Simulation summary

Within WC, Cu1 Na2 O2 Rb1 in I4/mmm is found to have a cell volume V of 202.3 Å³ and a number of formula units Z of 2. alpha-trisilicon tetranitride in P31c was studied in DFT-PBE, where its conventional cell volume (28 atoms) equals 301.8 Å³ and its volume per atom equals 10.78 Å³.